Simulation summary

r2SCAN meta-GGA predicts that Y4AgIn in P4/mmm has an In 5p orbital occupancy per atom of 2.3 and a barycentre of the filled part of the In 5p band referenced to the Fermi energy of -1.92 eV.
HSE06 with spin–orbit coupling gives holes in ordered SnTe₀.₂Se₀.₈ in C2/m a Seebeck coefficient S at T = 900 K and doping concentration 1e+18 cm⁻³ of 6 μV K⁻¹, a Seebeck coefficient S at T = 900 K and doping concentration 1e+19 cm⁻³ of 46 μV K⁻¹, a Seebeck coefficient S at T = 900 K and doping concentration 1e+20 cm⁻³ of 157 μV K⁻¹ and a Seebeck coefficient S at T = 900 K and doping concentration 1e+21 cm⁻³ of 86 μV K⁻¹.
r2SCAN+U gives La₂BiNiO₆ in P2₁/c a saturation magnetic polarisation Js of 0.086 T and a spin polarization at the Fermi level of -29 %.
r2SCAN with spin–orbit coupling predicts that holes in Ir₃Ge₇ in Im3̄m (remark: The undoped crystal's own electrons and holes change the coefficient by 10 μV/K or more up to 10²¹ per cm³ at 300 K, up to 10²¹ at 600 K and up to 10²¹ at 900 K, and the second set's often at heavier doping and lower temperature too. Those values hang on the overlap, and on giving electrons and holes the same relaxation time. HSE06 gives these bands no gap) has a Seebeck coefficient S at T = 600 K and doping concentration 1e+18 cm⁻³ of 43 μV K⁻¹, a Seebeck coefficient S at T = 600 K and doping concentration 1e+19 cm⁻³ of 43 μV K⁻¹, a Seebeck coefficient S at T = 600 K and doping concentration 1e+20 cm⁻³ of 46 μV K⁻¹ and a Seebeck coefficient S at T = 600 K and doping concentration 1e+21 cm⁻³ of 39 μV K⁻¹.
DFT (PBEsol) gives K4AsP3H4 in P1 an atomic volume of 24.6 Å3/atom.
r2SCAN meta-GGA predicts that Li5NBr2 in Immm has an rms displacement of Li along the a axis at 298 K of 0.152 Å, a u_rms(Li) along b at 298 K of 0.162 Å, a Li c-axis RMS displacement at 298 K of 0.160 Å, an rms displacement of N along the a axis at 298 K of 0.096 Å, a u_rms(N) along b at 298 K of 0.114 Å and a N c-axis RMS displacement at 298 K of 0.115 Å.
r2SCAN meta-GGA predicts that Ta₂W₃Mo₄ in P3̄m1 has a shear modulus of 122 GPa and an elastic modulus of 318 GPa.
r2SCAN+rVV10 gives the 121Sb Mössbauer spectrum of RhAuSb₆ in C2/m an average isomer shift relative to InSb of -1.48 mm/s.
r2SCAN meta-GGA predicts that Y₃InS₂ in P6₃/mmc has a shear modulus of 43 GPa and an elastic modulus of 110 GPa.
r2SCAN meta-GGA gives ZrNiBN in P4/nmm a L* value of 73, an a* of 2, a color parameter b* of 8 and a chroma in the CIE L*a*b* colour space of 8.
r2SCAN meta-GGA predicts that Au₄AlGe in C2/c has an interband part of Im ε(ω) at a photon energy of 0.5 eV of 135, an interband part of Im ε(ω) at a photon energy of 0.75 eV of 87, an interband part of Im ε(ω) at a photon energy of 1 eV of 55, an interband part of Im ε(ω) at a photon energy of 1.25 eV of 39, an interband part of Im ε(ω) at a photon energy of 1.5 eV of 31 and an interband part of Im ε(ω) at a photon energy of 2 eV of 20.
r2SCAN meta-GGA predicts that RbLuZr₂O₆ in R3̄ has a compression modulus of 54 GPa.
r2SCAN meta-GGA predicts that GdIn3S6 in P21/m has a Gd atomic magnetic moment μ(Gd) of 6.98 Bohr magnetons.
HSE06 hybrid DFT predicts that ordered Ga₀.₅Al₀.₅P₀.₅Sb₀.₅ in I2₁2₁2₁ has a length of lattice vector a of 5.799 Å, a cell length b of 5.800 Å, a c-axis lattice parameter of 11.66 Å, a volumetric mass density of 4.225 g/cm³ and a mean nearest-neighbour (NN) spacing of 2.471 Å.
HSE06 hybrid DFT predicts that neutral nitrogen at an interstitial site (Nᵢ) in V₂Pd in Fd3̄m (24-site supercell, μ_Pd at the Pd-rich limit) (remark: doubtful: it includes the strain energy of another functional's geometry) has a formation enthalpy of 0.26 eV.
r2SCAN meta-GGA gives ordered CaHf₀.₅Zr₀.₅P₂ in P2/m an atomic volume of 21.1 Å3/atom.
HSE06 hybrid DFT gives Sr₃Mn₂UO₉ in P3̄m1 a calculated energy gap for one spin direction of 3.75 eV.
r2SCAN+rVV10 with HSE06 band edges gives a tin-for-indium substitution (Sn_In) in CuMgInTe₃ in Cm a (+/0) charge transition level above the VBM of 0.84 eV, a (+/0) charge transition level below the CBM of 0.58 eV, a (0/-) charge transition level above the VBM of 1.09 eV and a (0/-) charge transition level below the CBM of 0.33 eV.
r2SCAN meta-GGA predicts that TiNb₂Pt in Ama2 has an ε1 at 633 nm of -7.8 and an imaginary part of the dielectric function at 633 nm of 37.
r2SCAN+rVV10 predicts that As₈Te₉ in R3̄m has an enthalpy of formation of 0.03 eV atom⁻¹.
r2SCAN with spin–orbit coupling predicts that holes in MgZrPt₂Sb₂ in I4̄2d (remark: The undoped crystal's own electrons and holes change the coefficient by 10 μV/K or more up to 10¹⁹ per cm³ at 600 K and up to 10¹⁹ at 900 K, and the second set's often at heavier doping and lower temperature too. Those values hang on the gap, and on giving electrons and holes the same relaxation time. HSE06 gives these bands a gap of 0.46 eV) has a Seebeck coefficient S at T = 300 K and doping concentration 1e+18 cm⁻³ of 319 μV K⁻¹, a Seebeck coefficient S at T = 300 K and doping concentration 1e+19 cm⁻³ of 162 μV K⁻¹, a Seebeck coefficient S at T = 300 K and doping concentration 1e+20 cm⁻³ of 83 μV K⁻¹ and a Seebeck coefficient S at T = 300 K and doping concentration 1e+21 cm⁻³ of 29 μV K⁻¹.
r2SCAN meta-GGA predicts that Mg₅In₆Ga in Immm has a minimum magnesium–gallium bond distance d_min of 3.06 Å and a minimum magnesium–indium bond distance d_min of 3.10 Å.
r2SCAN meta-GGA predicts that the (001) surface of LaTaC2 in Pnma has a surface energy σ of 1.17 J/m2.
r2SCAN with spin–orbit coupling gives Bi3CoO7 in Ama2 a spin-splitting energy ΔE (VB) of 26 meV, a CB spin splitting of 0.00 meV and a conduction-band spin-splitting coefficient α of 0.10 eV Å.